Simulation summary

At the PET-OMat-S (machine-learned potential) level, Co3YB2 [P6/mmm, no. 191] ((0001) plane strained biaxially by +1%) shows an energy relative to the unstrained cell of 1.508 meV/atom and a mean in-plane stress, positive in tension of 2.104 GPa. According to DFT (PBE), Co3RuSi4 [R3, no. 146] ((0001) plane strained biaxially by +2%) has a density of states within about 0.2 eV of the Fermi level of 0.616 states/eV per atom, a spin polarisation near the Fermi level of -52.06 %, a largest spin moment on one atom of 0.285 μB and a mean in-plane stress, positive in tension of 6.784 GPa. According to r2SCAN meta-GGA, ThGeO4 [P-43m, no. 215] has an electronic permittivity of 3.66, a lowest optical vibration of 116 cm⁻¹, a highest vibration at Γ, with the longitudinal shift of 916 cm⁻¹ and a width of negative permittivity between 770 and 1250 cm⁻¹ of 134 cm⁻¹. At the vdW-DF-C09 level, W_Ta⁰ in Al6WTa [P4/mmm, no. 123] (supercell size: 32 atoms, reference: pure elements) (remark: doubtful: it includes the strain energy of another functional's geometry) shows a formation energy of 0.74 eV.